CoPTe (Pmn21), (100) surface, 5.4 Å film by PBEsol+DMFT -> Sommerfeld coefficient 4.440 mJ/(mol K²)